Cr7Ge in Pm-3 was studied in r²SCAN, where its cell volume equals 93.21 Å³, its number of formula units Z equals 1 and its volume per atom equals 11.65 Å³.

Within PET-OMAD-S (machine-learned potential), W3Pt in Pm-3n is found to have a conventional cell volume (Z = 2) of 124.0 Å³.

Within r²SCAN, MnFe2Ge2 in Pmma is found to have a unit-cell volume of 140.8 Å³ and a number of atoms in the cell of 10.

NaLi3C4 in Pmm2 was studied in MACE-MPA-0+D3(BJ) (machine-learned potential), where its unit cell volume equals 103.1 Å³, its number of formula units Z equals 1 and its volume per atom equals 12.88 Å³.

Y2Zn2Te in P-6m2 was studied in GGA-PBEsol, where its volume of the unit cell (Z = 1) equals 117.3 Å³.

Within r²SCAN+D3(BJ), AgCuSc2S4 in I-42m is found to have a cell volume of 351.5 Å³ and a number of atoms in the cell of 16.

Within SevenNet-l3i5 (machine-learned potential), TaRh2 in Cmcm is found to have a cell volume (Z = 4) of 185.1 Å³.

Within GGA-PBEsol, Li2InGaTe4 in I-42m is found to have a cell volume of 489.3 Å³ and a number of formula units Z of 2.

Within r²SCAN, Sn3Ge5 in Amm2 is found to have a conventional cell volume of 437.9 Å³ and a number of formula units Z of 2.

Within PET-OMat-S (machine-learned potential), FeNi3B4 in Pm is found to have a cell volume of 63.91 Å³, a number of formula units Z of 1 and a volume per atom of 7.989 Å³.

VMo5 in Cmmm was studied in HSE, where its unit cell volume (Z = 2) equals 180.0 Å³ and its volume per atom equals 15.00 Å³.

Within r²SCAN, CsCuF6 in R-3m is found to have a unit-cell volume (hexagonal axes) of 405.4 Å³ and a number of atoms in the cell of 24.

LiAlHO in P2/m was studied in r²SCAN+rVV10, where its volume of the conventional unit cell (Z = 2) equals 90.48 Å³.

TaTi3Zn2Si2 in C2/m was studied in GGA-PBEsol, where its cell volume (Z = 2) equals 233.2 Å³.

Within LDA, CdMnSe2 in R3m (remark: not the ground state) is found to have a volume of the unit cell (hexagonal axes) of 306.6 Å³, a number of formula units Z of 3 and a volume per atom of 25.55 Å³.

allabogdanite (diiron phosphide) in Pnma was studied in r²SCAN, where its unit cell volume equals 133.2 Å³ and its number of formula units Z equals 4.